At the DFT (r2SCAN) level, CdSbP [No. 5] shows a cell volume V (12 atoms) of 322.5 Å³. At the rev-vdW-DF2 level, AsF3 [R3m] shows a volume of the conventional unit cell (hexagonal axes) of 208.3 Å³ and a number of formula units Z of 3. According to DFT-PBEsol, WZ indium monoarsenide has a unit cell volume (Z = 2) of 112.9 Å³. At the DFT-PBEsol level, Cs2TlMnCl6 [No. 225] shows a volume of the conventional unit cell of 1178 Å³ and a number of formula units Z of 4. According to hybrid DFT (HSE06), molybdenum hemicarbide [No. 164] has a unit cell volume of 36.76 Å³ and a number of formula units Z of 1. According to r2SCAN+rVV10, stannous selenide [No. 186] has a cell volume (8 atoms) of 230.0 Å³. At the GAM level, AgAuSn4 [P4/mmm] shows a unit cell volume (6 atoms) of 167.5 Å³. At the DFT (r2SCAN) level, SmMg5Tl3 [Amm2] shows a cell volume V (18 atoms) of 437.9 Å³. According to MS0, YSi2TaSe8 [No. 119] has a cell volume (Z = 2) of 605.3 Å³. According to r2SCAN+rVV10, RbBe2ScCl8 [R-3] has a unit cell volume (hexagonal axes, Z = 3) of 830.9 Å³ and a volume per atom of 23.08 Å³. According to hybrid DFT (HSE06), Cu8In3Sn [No. 160] has a conventional cell volume (hexagonal axes) of 548.1 Å³ and a number of atoms in the cell of 36. At the DFT-PBEsol level, PbBiSbB2O7 [No. 146] shows a volume of the conventional unit cell (hexagonal axes, 36 atoms) of 483.0 Å³. At the non-SCC DFTB (tight binding) level, willemite-II trisilicon tetranitride shows a cell volume (28 atoms) of 266.3 Å³. At the LAK level, face-centered cubic titanium shows a cell volume V of 72.79 Å³ and a number of atoms in the cell of 4. According to SevenNet-0 (machine-learned potential), NbRu [P4/mmm] has a conventional cell volume (2 atoms) of 32.35 Å³. At the DFT (LDA) level, InAl2BSb4 [No. 160] shows a unit cell volume (hexagonal axes, Z = 3) of 646.7 Å³. At the hybrid DFT (HSE06) level, MgSc2In [No. 12] shows a unit cell volume (8 atoms) of 180.1 Å³. At the DFT (r2SCAN) level, MgRh2Zn2 [C2/m] shows a unit-cell volume (Z = 2) of 142.6 Å³. At the DFT-PBEsol level, Hf3ZrO8 [No. 121] shows a unit cell volume (24 atoms) of 262.7 Å³. At the PET-OMAD-S+D3(BJ) (machine-learned potential) level, In7N2PAs4 [No. 44] shows a cell volume of 642.3 Å³ and a number of formula units Z of 2. At the DFT-PBE level, SrCuOS [Pmmm] shows a unit-cell volume of 73.96 Å³ and a number of formula units Z of 1. At the DFT-PBEsol level, columbium carbide [No. 71] shows a conventional cell volume of 43.98 Å³ and a number of formula units Z of 2. At the r2SCAN+rVV10 level, caesium hexafluoroantimonate [No. 148] shows a volume of the conventional unit cell (hexagonal axes, Z = 3) of 410.9 Å³. According to GFN1-xTB (tight binding), Ga2Al2As3P [No. 42] has a unit-cell volume of 719.2 Å³ and a number of formula units Z of 4.